We ran r²SCAN+rVV10 on Cd3(C4O4)2(OH)2 (C2/m) and found that its convex hull distance ΔE_hull is 313 meV/atom, its cohesion energy is 5.13 eV atom⁻¹ and its ρ is 3.72 g/cm3.
When BaB5O7F3 (Cmc21) is calculated with r²SCAN, the convex hull distance ΔE_hull is 2 meV/atom, the cohesion energy is 6.41 eV atom⁻¹ and the ρ is 3.15 g/cm3.
When C4H10O2SSn (Pnma) is calculated with r²SCAN+rVV10, the convex hull distance ΔE_hull is 127 meV/atom, the cohesion energy is 4.09 eV atom⁻¹, the ρ is 2.06 g/cm3 and the ΔE_f with SOC is -0.399 eV atom⁻¹.
When La15GdO24 (C2) is calculated with r²SCAN, the convex hull distance ΔE_hull is 5 meV/atom, the cohesion energy is 6.96 eV atom⁻¹ and the ρ is 5.97 g/cm3.
When CuCoTeO6 (Pc) is calculated with r²SCAN+U, the convex hull distance ΔE_hull is 11 meV/atom, the ρ is 6.40 g/cm3 and the ΔE_f with SOC is -1.016 eV atom⁻¹.
When Sr2CaUS6 (P21/c) is calculated with r²SCAN+rVV10, the convex hull distance ΔE_hull is 34 meV/atom, the cohesion energy is 5.07 eV atom⁻¹, the ρ is 4.21 g/cm3 and the ΔE_f with SOC is -2.035 eV atom⁻¹.
When C5H6ClCrNO3 (Cc) is calculated with r²SCAN+rVV10, the convex hull distance ΔE_hull is 337 meV/atom, the cohesion energy is 4.71 eV atom⁻¹ and the ρ is 1.85 g/cm3.
We ran r²SCAN+rVV10 on CaCu2F12 (P-4m2) and found that its convex hull distance ΔE_hull is 150 meV/atom, its cohesion energy is 3.05 eV atom⁻¹ and its ρ is 3.34 g/cm3.